DFT results

With r²SCAN, we obtain for Li4PtSn (No. 191) a volume of the conventional unit cell (Z = 1) of 92.64 Å³.

Calculations on Eu3PbO (No. 221) with r²SCAN yield a volume of the conventional unit cell (Z = 1) of 127.4 Å³.

With MS2, we obtain for AlB2-type manganese diboride (No. 191) a volume of the conventional unit cell of 23.10 Å³ and a number of formula units Z of 1.

With GFN1-xTB (tight binding), we obtain for ZnGa6SiN8 (P-42m) a volume of the conventional unit cell (16 atoms) of 204.0 Å³ and a volume per atom of 12.75 Å³.

Calculations on MgZn2Se3 (No. 44) with GGA-PBEsol yield a volume of the conventional unit cell (12 atoms) of 283.8 Å³ and a volume per atom of 23.65 Å³.

Calculations on L12 Ni3Ge (No. 221) with PET-OMat-S (machine-learned potential) yield a volume of the conventional unit cell (4 atoms) of 45.44 Å³.

Calculations on MnCuFeGe3 (No. 74) with GGA-PBEsol yield a volume of the conventional unit cell of 339.0 Å³ and a number of formula units Z of 4.

With r²SCAN, we obtain for InCdTiCl6 (P312) a volume of the conventional unit cell of 259.5 Å³, a number of formula units Z of 1 and a volume per atom of 28.83 Å³.

Calculations on FeNi5Ga2 (No. 139) with GGA-PBEsol yield a volume of the conventional unit cell (16 atoms) of 178.6 Å³ and a volume per atom of 11.16 Å³.

Calculations on Cu2Co2TeO6 (No. 12) with PET-OMat-S (machine-learned potential) yield a volume of the conventional unit cell (Z = 2) of 257.7 Å³ and a volume per atom of 11.71 Å³.

With GGA-PBEsol, we obtain for Li2LaBiSe4 (No. 10) a volume of the conventional unit cell (8 atoms) of 193.1 Å³.

With HSE, we obtain for SrCa3N2F2 (No. 166) a volume of the conventional unit cell (hexagonal axes, 48 atoms) of 790.6 Å³.